Calculated properties

Calculations on cubic Nb2Lu2O7 in Fd-3m, cubic with DFT (r2SCAN) yield a bulk modulus B0 of 196 GPa.
With DFT (r2SCAN), we obtain for cubic Cu3Sm3Sb4 in I-43d, cubic a bulk modulus B0 of 81 GPa.
With PET-OMat-S (machine-learned potential), we obtain for rhombohedral Pd2Ti2GeSi in R3m, rhombohedral a bulk modulus B0 of 146 GPa.
With DFT (r2SCAN), we obtain for La2Al3 in Cmce a bulk modulus B0 of 58 GPa.